Computed values

| Crystal | Space group | Method | Result |
|---|---|---|---|
| SbTe5 | P-3m1 | r2SCAN+D4 | cell volume (36 atoms) 1191 Å³ |
| IrFeBa2O6 | P-3m1 | PBE+U | cell volume 413.7 Å³; number of atoms in the cell 30 |
| Tl2SeS2 | Imm2 | DFT-r2SCAN | cell volume (10 atoms) 279.8 Å³; volume per atom 27.98 Å³ |
| InTbAs | P-6m2 | DFT-PBEsol | cell volume (3 atoms) 71.74 Å³ |
| V6PdGa | Pm-3 | DFT-r2SCAN | cell volume 110.2 Å³; number of atoms in the cell 8; volume per atom 13.77 Å³ |
| Ni3Sb4 | C2/m | PET-OMat-S (machine-learned potential) | cell volume 264.4 Å³; number of formula units Z 2 |
| Ga3Al3P5As | P3m1 | PET-MAD-S 1.6 (machine-learned potential) | cell volume 249.8 Å³; number of formula units Z 1; volume per atom 20.81 Å³ |
| Sn6In2AgAu | C2 | DFT-PBE | cell volume (Z = 2) 534.4 Å³; volume per atom 26.72 Å³ |
| Sr6N2BiP | Fm-3m | PET-OMAD-S (machine-learned potential) | cell volume (Z = 4) 1053 Å³ |
| RuRhNi2Cu8 | I4/mmm | DFT-PBEsol | cell volume (24 atoms) 277.9 Å³ |
| L12 ScGa3 | Pm-3m | DFT-r2SCAN | cell volume 67.56 Å³; number of atoms in the cell 4 |
| ordered MgSn0.5Si0.5O3 | R3 | MACE-MPA-0 (machine-learned potential) | cell volume (hexagonal axes, 30 atoms) 310.5 Å³ |
| BaKB5O9 | P21/c | PBE+D3 | cell volume 798.7 Å³; number of formula units Z 4 |
| SnHfSe4 | P2/m | HSE06+D3 | cell volume (Z = 1) 146.5 Å³ |
| ordered Si0.25Ge0.75O2 | C2 | SevenNet-l3i5 (machine-learned potential) | cell volume (24 atoms) 374.5 Å³ |
| GaRbTe2 | I4/mcm | DFT-PBEsol | cell volume (16 atoms) 528.0 Å³; volume per atom 33.00 Å³ |
| ordered Hg0.5Zn0.5S | Cm | MACE-MPA-0 (machine-learned potential) | cell volume (16 atoms) 373.6 Å³ |
| Cs2Ba2US6 | C2/m | r2SCAN+rVV10 | cell volume (22 atoms) 789.6 Å³ |
| BeEu2Si3 | Fmmm | DFT-r2SCAN | cell volume (48 atoms) 967.2 Å³ |
| BaSi2 | P6/mmm | DFT-PBEsol | cell volume (Z = 1) 72.40 Å³ |
| PdKTe | Pmma | r2SCAN+rVV10 | cell volume 183.5 Å³; number of formula units Z 2 |
| MnZr7P16O56 | P-1 | PBE0 | cell volume (Z = 1) 1155 Å³; volume per atom 14.44 Å³ |
| NiCrSi2 | P21 | DFT-r2SCAN | cell volume (Z = 2) 91.76 Å³; volume per atom 11.47 Å³ |
| normal spinel Mg2SnO4 | Fd-3m | DFT-PBEsol | cell volume (56 atoms) 631.7 Å³ |